Calculated properties

Rb2MnSe2 (space group Ibam) was studied in r2SCAN+rVV10, where its minimum manganese–selenium bond distance d_min equals 2.54 Å and its minimum rubidium–selenium bond distance d_min equals 3.44 Å. Within r2SCAN, Ni13Ga2 (space group P-1) is found to have a nearest-neighbour spacing d(Ni–Ni) of 2.43 Å and a minimum nickel–gallium bond distance d_min of 2.44 Å. Within r2SCAN+U, Cs2Cu3TiF12 (space group P2_1/c) is found to have a minimum titanium–fluorine bond distance d_min of 1.87 Å, a minimum copper–fluorine bond distance d_min of 1.90 Å and a minimum cesium–fluorine bond distance d_min of 3.08 Å. Within r2SCAN, Sc2As (space group Pnma) is found to have a minimum scandium–arsenic bond distance d_min of 2.73 Å. Within r2SCAN+rVV10, Li2(NH3)8Te2 (space group P-1) is found to have a minimum nitrogen–hydrogen bond distance d_min of 1.02 Å, a minimum lithium–nitrogen bond distance d_min of 2.05 Å and a nearest-neighbour spacing d(Te–Te) of 2.78 Å. Within r2SCAN, La2ScTiS6 (space group P2_1/c) is found to have a minimum titanium–sulfur bond distance d_min of 2.45 Å, a minimum scandium–sulfur bond distance d_min of 2.53 Å and a minimum lanthanum–sulfur bond distance d_min of 2.89 Å. Li2In2Te3S (space group C2) was studied in r2SCAN+rVV10, where its minimum lithium–sulfur bond distance d_min equals 2.41 Å, its minimum indium–sulfur bond distance d_min equals 2.51 Å and its minimum lithium–tellurium bond distance d_min equals 2.75 Å. Within r2SCAN+rVV10, Ag2AuSiSe4 (space group I-42m) is found to have a minimum silicon–selenium bond distance d_min of 2.28 Å, a minimum gold–selenium bond distance d_min of 2.59 Å and a minimum silver–selenium bond distance d_min of 2.60 Å.